First-principles data

Crystal & Symmetry & Method & Maximum absolute local magnetic moment on Mn (atomic-sphere integration) [μB] & Maximum absolute local magnetic moment on Ag (atomic-sphere integration) [μB] & Maximum absolute local magnetic moment on Cl (atomic-sphere integration) [μB] \\
\hline
Ag1 Cl5 Mn1 Tl1 & P$\bar{1}$ & HSE06 & 4.37 & 0.37 & 0.14 \\